DFT results

Ca3Co3Sb4 (space group I-42d) / PBE / conventional cell volume (Z = 4): 891.6 Å³
Pt2Ga2Al (space group #164) / r²SCAN / conventional cell volume: 80.79 Å³ / number of formula units Z: 1
Ni3AuSn2 (space group #191) / PET-OMat-S (machine-learned potential) / conventional cell volume (6 atoms): 102.4 Å³
Pb2SnTiO6 (space group P4/mmm) / r²SCAN / conventional cell volume: 129.3 Å³ / number of atoms in the cell: 10 / volume per atom: 12.93 Å³
GdNbO4 (space group #15) / PBEsol / conventional cell volume (Z = 4): 298.3 Å³ / volume per atom: 12.43 Å³
CaPS3 (space group #148) / r2SCAN+D3(BJ) / conventional cell volume (hexagonal axes): 703.7 Å³ / number of atoms in the cell: 30
ZrAl (space group #62) / r²SCAN / conventional cell volume: 155.1 Å³ / number of atoms in the cell: 8
PbHgP2Se6 (space group #2) / r²SCAN / conventional cell volume: 553.6 Å³ / number of atoms in the cell: 20
BeGa2O4 (space group #62) / r2SCAN+rVV10 / conventional cell volume: 250.9 Å³ / number of atoms in the cell: 28
Ir2Si3 (space group P-3m1) / PBE / conventional cell volume (Z = 1): 74.24 Å³ / volume per atom: 14.85 Å³
SrCuO2 (space group #63) / MACE-MPA-0 (machine-learned potential) / conventional cell volume (Z = 4): 235.7 Å³
GeSSe (space group C2/m) / LDA / conventional cell volume: 241.5 Å³ / number of atoms in the cell: 12 / volume per atom: 20.12 Å³
Pb2BeZnSe4 (space group Pmmm) / MACE-MPA-0 (machine-learned potential) / conventional cell volume: 200.1 Å³ / number of atoms in the cell: 8 / volume per atom: 25.02 Å³
TaNb2Mn3 (space group #123) / PBEsol / conventional cell volume: 83.20 Å³ / number of formula units Z: 1 / volume per atom: 13.87 Å³
ordered Hg0.5Cd0.5Sb (space group #19) / r²SCAN / conventional cell volume (16 atoms): 476.2 Å³ / volume per atom: 29.76 Å³
H3PO (space group #160) / r2SCAN+D4 / conventional cell volume (hexagonal axes): 142.7 Å³ / number of formula units Z: 3 / volume per atom: 9.510 Å³
C7H9N3S (space group P21/c) / r2SCAN+rVV10 / conventional cell volume: 775.2 Å³ / number of formula units Z: 4 / volume per atom: 9.690 Å³
Pb3SnTe4 (space group #123) / HSE06+D3 / conventional cell volume (Z = 1): 256.1 Å³
TaPO5 (space group P4/nmm) / HSE06 / conventional cell volume: 166.5 Å³ / number of formula units Z: 2
KLaHf2O6 (space group #121) / r²SCAN (remark: doubtful) / conventional cell volume (Z = 2): 270.2 Å³
BaTaO3 (space group Pm-3m) / PBE / conventional cell volume: 70.26 Å³ / number of formula units Z: 1
MgNiB (space group #62) / r²SCAN / conventional cell volume: 138.8 Å³ / number of formula units Z: 4
Pt4AlGa3Ge4 (space group #215) / vdW-DF2 / conventional cell volume: 245.9 Å³ / number of formula units Z: 1
Ru3ZnSiGe (space group #139) / MACE-MPA-0 (machine-learned potential) / conventional cell volume: 322.0 Å³ / number of atoms in the cell: 24 / volume per atom: 13.42 Å³